When BaSi2O2N2 [Cmc21] is calculated with r²SCAN, the 5p orbital population per Ba atom (occupied states) is 5.9, the DOS-weighted average of E − E_VBM over occupied Ba 5p states is -11.24 eV, the 3p orbital population per Si atom (occupied states) is 1.1, the DOS-weighted average of E − E_VBM over occupied Si 3p states is -4.42 eV, the 2p orbital population per O atom (occupied states) is 5.3 and the DOS-weighted average of E − E_VBM over occupied O 2p states is -2.30 eV.

We ran r²SCAN on Sr2Ca3Si4 [P21/c, #14] and found that its 3p orbital population per Si atom (occupied states) is 3.8 and its Si 3p-band center vs. EF (occupied states) is -1.62 eV.

We ran r²SCAN on Ti2TaCo3 [Imma, #74] and found that its theoretical Eg^SOC is 0.00 eV.

We ran r2SCAN with HSE06 band edges on a PtSi/Si(110) Schottky contact, with segregated Ca (remark: this method failed its lab check) and found that its ΦBn is 0.49 eV and its ΦBp is 0.63 eV.

We ran r2SCAN+rVV10 with HSE06 band edges on substitutional Br on the S site (Br_S) in RhSF [P3m1, #156] and found that its (+1/0) donor level above the valence band is 1.33 eV and its (+1/0) donor level below the conduction band is 0.72 eV.

We ran r²SCAN on Ir2P [Fm-3m, #225] and found that its phonon energy at 50% accumulation of the 77 K electrical resistivity is 12 meV.

We ran PET-MAD-S 1.6 (machine-learned potential) on the (110) surface of LiBi [P4/mmm] (7.1 Å film) and found that its E_surf is 0.45 J/m^2.

We ran r2SCAN+rVV10 on a two-dimensional structure of Y2GeCl2 [P-3m1, #164] (2 layers) and found that its CBM depth below vacuum is 4.13 eV.

When MgIrBr6 [C2, #5] is calculated with HSE, the theoretical smallest valence-to-conduction band separation at the same k-point is 0.45 eV.

We ran GGA-PBEsol on NiAs-type TiAs and found that its formation energy is -0.96 eV per atom.

When Na4Bi3MnS8 [R-3m, #166] is calculated with r²SCAN, the magnetic moment at the Mn site is 3.99 Bohr magnetons.

When TaNi2Pd [I4/mmm] is calculated with r²SCAN, the formation energy is -0.32 eV per atom.